{"formula": "lithium barium beryllium oxide (Li₂BaBe₄O₆)", "sg": "P4/ncc", "xc": "r2SCAN meta-GGA", "EFG V_zz (Li) [×10²¹ V/m²]": -0.197, "asymmetry parameter η of the Li EFG tensor": 0.41, "absolute value of eQV_zz/h at the lithium nucleus [MHz]": 0.190, "maximum lithium nuclear quadrupole resonance (NQR) frequency [MHz]": 0.098, "EFG V_zz (Ba) [×10²¹ V/m²]": -2.31, "asymmetry parameter η of the Ba EFG tensor": 0.00}
{"formula": "CaSe₂O₅", "sg": "Pbca", "case": "interstitial H", "xc": "r2SCAN with HSE06 band edges", "ZPL energy for hole capture by the 0 charge state [eV]": 2.49, "lattice relaxation energy for hole capture by the 0 charge state [eV]": 1.78, "average phonon energy for hole capture in charge state 0 [meV]": 50, "classical energy barrier for hole capture by multiphonon emission at charge 0 [eV]": 0.07}
{"formula": "RbIrO4", "sg": "C2/c", "xc": "r2SCAN meta-GGA", "m_e* [m0]": 11.00}
{"formula": "sodium cerium titanium oxide (NaCeTi₂O₆)", "sg": "Pmn2₁", "xc": "r2SCAN+U", "absolute value of eQV_zz/h at the titanium nucleus [MHz]": 2.44, "maximum titanium nuclear quadrupole resonance (NQR) frequency [MHz]": 0.494}
{"formula": "intermetallic Ca₃Pd₅Zn₂", "sg": "P4/mbm", "xc": "r2SCAN meta-GGA", "formation energy per atom [eV per atom]": -0.64}
{"formula": "Ag5(PO4)F2", "sg": "Amm2", "xc": "r2SCAN + spin-orbit coupling", "remark": "The undoped crystal's own electrons and holes change the coefficient by 10 μV/K or more up to 10¹⁸ per cm³ at 300 K, up to 10¹⁹ at 600 K and up to 10²⁰ at 900 K, and the second set's often at heavier doping and lower temperature too. Those values, of which some even have their sign reversed, hang on the gap, and on giving electrons and holes the same relaxation time. r2SCAN usually makes a gap too narrow. HSE06 gives these bands a gap of 1.47 eV", "undoped Seebeck coefficient α at 300 K (scattering rate ∝ DOS) [μV/K]": -602, "undoped Seebeck coefficient α at 600 K (scattering rate ∝ DOS) [μV/K]": -317, "undoped Seebeck coefficient α at 900 K (scattering rate ∝ DOS) [μV/K]": -230}
{"formula": "amorphous HfO₂-TiO₂-Ta₂O₅ (28.4 mol% TiO₂ and 5.3 mol% Ta₂O₅, balance HfO₂)", "xc": "r2SCAN meta-GGA", "remark": "a learned potential made the glass", "DC dielectric constant": 20.2}
{"formula": "iron vanadium oxide (Fe₂V₂O₇)", "sg": "C2/m", "xc": "r2SCAN+U", "Néel temperature [K]": 22, "magnetic transition temperature (MFA) [K]": 34, "θ_CW [K]": 23, "magnon bandwidth W [meV]": 8.0, "maximum spin-wave velocity [km s⁻¹]": 0.83, "minimum spin-wave velocity [km s⁻¹]": 0.50}